First-principles data

| Crystal | Symmetry | System | Functional | Sommerfeld parameter γ [mJ/(mol K²)] |
|---|---|---|---|---|
| Al2VZn | I-4m2 | - | PBEsol+DMFT | 7.188 |
| AlCr | Pnma | - | PBEsol+DMFT | 1.568 |
| Hf2VS3Se3 | P3m1 | on the lattice of Hf2SnS3Se3 | PBEsol+DMFT | 85.914 |
| Al4Ru | P-6m2 | - | PBEsol+DMFT | 5.625 |
| Co2MoNi | P4/mmm | - | PBEsol+DMFT | 5.856 |
| CrNi | P4/mmm | - | PBEsol+DMFT | 8.366 |
| Ag4Rh3 | I4/mmm | - | PBEsol+DMFT | 22.778 |
| C4FeSc3 | Immm | (010) slab, film thickness 8.6 Å | PBEsol+DMFT | 28.088 |
| C2Ta2V | R-3m | - | PBEsol+DMFT | 4.390 |
| LaNi2O4 | I41/a | - | PBEsol+DMFT | 65.331 |
| MoZn7 | Fm-3m | - | PBEsol+DMFT | 6.336 |
| Co3Ni | R-3m | - | PBEsol+DMFT | 54.52 |